Computed values

* Mo₁₅Ti in Cmmm, no. 65: r²SCAN ΔE_f -0.05 eV/atom
* SrAu2Se2 in I41/amd: r2SCAN+rVV10 mean Bader atomic volume of strontium 19.3 Å^3, mean Bader atomic volume of gold 27.0 Å^3, mean Bader atomic volume of selenium 28.7 Å^3